Calculated properties

With r2SCAN, we obtain for CsHgBrICl in P2_1/m (remark: doubtful: the cell and its end members may not have kept one structure) a mixing enthalpy with respect to P21/m CsHgBrI2 and P21/m CsHgBrCl2 of 2.506 meV/atom.